Calculated properties

Rb2SiS3 (space group C2/m, no. 12) was studied in r2SCAN+rVV10, where its electron Fröhlich coupling constant α equals 4.06, its electron Fröhlich polaron binding energy E_pol equals 95.9 meV, its phonon-renormalised electron mass (Fröhlich polaron) equals 2.901 m0, its dimensionless Fröhlich parameter α (holes) equals 5.62, its static dielectric constant used in the polaron calculation equals 6.5 and its mode-averaged longitudinal polar-optical phonon energy equals 23 meV.
Within r2SCAN+rVV10, ilmenite-type lithium metaarsenate is found to have an electron Fröhlich coupling constant α of 1.90, an electron Fröhlich polaron binding energy E_pol of 165.5 meV, a phonon-renormalised electron mass (Fröhlich polaron) of 0.797 m0, a dimensionless Fröhlich parameter α (holes) of 5.96, a static dielectric constant used in the polaron calculation of 9.9 and a mode-averaged longitudinal polar-optical phonon energy of 85 meV.